NaLaTc2O6 (R32) | r²SCAN | calculated band gap: 1.39 eV